1. amorphous Ge32Sb27Te41: r²SCAN+rVV10 (remark: a learned potential made the glass; this method failed its lab check; its conductivities tend to be low) thermal conductivity at 600 K from Allen-Feldman theory 0.154 W m-1 K-1
2. N3TaZr in Pnma: hybrid DFT (HSE06) calculated smallest direct gap 0.47 eV, calculated band gap including spin-orbit coupling 0.48 eV, calculated minimum direct band gap with spin-orbit coupling 0.48 eV
3. CaGaGeH in P3m1: DFT (r2SCAN) crystal density 4.36 g/cc, E_hull (compound itself excluded from the hull) -21 meV per atom, cohesive energy per atom 3.31 eV/atom
4. Hg3S2Te in Cc, hole transport: r²SCAN with spin–orbit coupling (remark: The undoped crystal's own electrons and holes change the coefficient by 10 μV/K or more up to 10¹⁹ per cm³ at 300 K, up to 10²⁰ at 600 K and up to 10²⁰ at 900 K, and the second set's often at heavier doping and lower temperature too. Those values, of which some even have their sign reversed, hang on the gap, and on giving electrons and holes the same relaxation time. r2SCAN usually makes a gap too narrow) Seebeck coefficient S at room temperature and doping concentration 1e+18 cm⁻³ -51 μV K⁻¹, Seebeck coefficient S at room temperature and doping concentration 1e+19 cm⁻³ 114 μV K⁻¹, Seebeck coefficient S at room temperature and doping concentration 1e+20 cm⁻³ 123 μV K⁻¹, Seebeck coefficient S at room temperature and doping concentration 1e+21 cm⁻³ 50 μV K⁻¹
5. ScNbBC in Cmcm: DFT (r2SCAN) (remark: the crystal is unstable) energy released on reaction with solid magnesium 0.11 eV per Mg atom
6. Y3Rh2IrSn3 in P-62m: DFT (r2SCAN) elastic stiffness C11 142 GPa, elastic stiffness C12 91.0 GPa, elastic stiffness C13 128 GPa, elastic stiffness C33 91.0 GPa, elastic stiffness C44 48.3 GPa
7. AgCu7 in Cmmm, substitutional Li impurity at the Ag site, 1 out of 4: r²SCAN+D3(BJ)-ATM (remark: doubtful: it includes the strain energy of another functional's geometry) ΔE_sub -0.51 eV
8. AsCaMg2Sb in P3m1: r²SCAN+rVV10 Mg–As nearest-neighbor distance 2.70 Å, Mg–Sb nearest-neighbor distance 2.78 Å, Ca–As nearest-neighbor distance 3.13 Å
9. BNZr2 in Cmcm: hybrid DFT (HSE06) calculated band gap 0.00 eV
10. Nd3CuGeS7 in P63: hybrid DFT (HSE06) (remark: 4f levels left out) calculated band gap 2.59 eV
11. Ta2VPt3 in Pmma: DFT (r2SCAN) density of states at the Fermi level 0.50 per eV per atom
12. MnAuCl4 in C2/c: r²SCAN+U+rVV10 magnetic moment per atom 0.00 Bohr magnetons per atom
13. Pd2Pt9Rh in P4/mmm: DFT (r2SCAN) (remark: metallic, and in good metals electrons carry most of the heat) B/G 3.54, longitudinal sound velocity 4.23 km/s, v_t 1.92 km/s, mean sound speed 2.16 km/s, θ_D 260 K, glass limit of κ_lat 0.73 W m-1 K-1
14. TlZnCl3 in C2/m, (001) surface, 19.4 Å film: DFT-PBEsol surface IP 6.92 eV
15. Ru4AlGa3 in Im-3m: DFT (r2SCAN) bulk elastic modulus 228 GPa
16. GaLaSeTe in Pm, 2:2 superlattice: hybrid DFT (HSE06) calculated band gap 1.90 eV
17. příbramite (CuSbSe2) in Pnma, Sn on Sb's site, in the growth that favours it most: r²SCAN+rVV10 with HSE06 band edges formation energy with the Fermi level at midgap 0.28 eV
18. SrMg2N2 in P-3m1: r²SCAN+rVV10 rigidity modulus 79 GPa, modulus of elasticity 189 GPa
19. BaBi(SeO3)2Cl in Cmc21: DFT (r2SCAN) bulk modulus (K) 50.6 GPa
20. NbV3C2 in Imma: DFT (r2SCAN) C_abs/V of a small sphere in water (400–700 nm) 13 μm²/μm³, C_abs/V of a small sphere in water (700–1350 nm) 5.0 μm²/μm³
21. BaGeO6Po in P-6c2: DFT (r2SCAN) energy separation between the two highest valence bands 0.08 eV
22. IrLa6O12 in R-3, uniaxial strain ε = +2.4% along [0001]: DFT (r2SCAN) (remark: without LO-TO splitting) highest Γ-point phonon frequency 658 cm⁻¹
23. C30H18CuN2O8Re2S10 in P-1: r²SCAN+rVV10 magnitude of the Cu quadrupole coupling constant 64.9 MHz, highest NQR transition frequency for Cu 32.8 MHz, zz component of the Re electric-field-gradient tensor in its principal axis system 11.1 ×10²¹ V/m², EFG asymmetry parameter η at the Re site 0.38, magnitude of the Re quadrupole coupling constant 520 MHz, highest NQR transition frequency for Re 152 MHz
24. BiBr6Cs2In in Fm-3m, (001)-plane biaxial strain: +2%: TASK hole conductivity effective mass (directional harmonic mean) 0.163 m_0